Computed values

Electrons in NaLiS (P4/nmm) was studied in r2SCAN + spin-orbit coupling, where its (PF/τ)_max (600 K, abs(S) ≥ 100 μV/K) equals 6.5 ×10¹⁰ W/(m K² s) and its (PF/τ)_max (900 K, abs(S) ≥ 100 μV/K) equals 13 ×10¹⁰ W/(m K² s).
Pd4Se (No. 114) was studied in r2SCAN, where its bulk modulus K equals 149 GPa.
Within r2SCAN, ordered In0.25Sc0.75N (No. 44) (in the unit cell of GaSc3N4) is found to have a bulk modulus K of 214 GPa.
Cd4SSeTe2 (No. 166) (P = 1.5 GPa) was studied in PET-MAD-S 1.6 (machine-learned potential), where its wavenumber of the lowest-lying optical phonon at the Brillouin zone centre (negative if imaginary) equals 41.77 cm-1.
Within r2SCAN, Pd4Pt3Zn2 (No. 12) is found to have an average volume of palladium atoms by Bader partitioning of 14.8 Å3, an average volume of platinum atoms by Bader partitioning of 17.3 Å3 and an average volume of zinc atoms by Bader partitioning of 10.4 Å3.
C10H11ClN2OS (No. 2) was studied in r2SCAN + spin-orbit coupling, where its magnitude of the valence-band spin splitting equals 0.00 meV, its valence-band spin-splitting constant equals 0.00 eV Å, its conduction-band spin splitting equals 0.00 meV and its conduction-band spin-splitting coefficient α equals 0.00 eV Å.
Within r2SCAN+rVV10, cubic TiW(111) [bcc (111)] grown on monoclinic TaAs2(100) is found to have a separation work of 4.08 J/m², a shortest film–substrate distance of 2.48 Å and a Φ(TiW) − Φ(TaAs2) of -1.53 eV.
BaSrCu2O4 (No. 38) was studied in r2SCAN, where its mean atomic volume equals 15.4 Å³ per atom.
Within r2SCAN+rVV10, MnIn2Se2S2 (C2) is found to have an electron effective mass at 21° from the a axis of 0.24 mₑ, a m_e* at 21° from the ab-plane normal of 0.28 mₑ and a b-axis electron effective mass of 0.29 mₑ.
Within r2SCAN+rVV10, amorphous As16Sn13Se71 (remark: a learned potential made the glass) is found to have a specific heat capacity in the harmonic approximation at 500 K of 0.294 J/g·K and a specific heat capacity in the harmonic approximation at 600 K of 0.295 J/g·K.
BaAlF6 (No. 225) was studied in WC, where its wavenumber of the lowest-lying optical phonon at the Brillouin zone centre (negative if imaginary) equals 21.00 cm-1.
Within r2SCAN+rVV10 and HSE06, Ni(N2H4)3(NO3)2 (No. 165) is found to have a vibrational frequency with the highest IR intensity of 1370 cm-1, an integrated intensity of the strongest infrared absorption band of 2172 km/mol, a total IR intensity of 9419 km/mol and a highest infrared-active longitudinal optical mode frequency of 3452 cm-1.
Within r2SCAN, KRbLiVTe4 (I-4) is found to have a hole effective mass m_h* harmonically averaged over directions of 1.970 mₑ.
Within r2SCAN, Na2Zn(PO4)(OH) (No. 14) is found to have a root mean square displacement (RMSD) of O along the crystallographic a axis at 298 K of 0.120 Å, a b-axis RMS displacement of O at 298 K of 0.119 Å and a u_rms of O along c at 298 K of 0.119 Å.
Within r2SCAN, Pd5Si3 (No. 15) is found to have a Re(ε) at 633 nm of -3.0 and an ε″(633 nm) of 19.
Within r2SCAN, Pd7ZnSb2As2 (I4/mmm) is found to have a mean atomic volume of 18.8 Å³ per atom.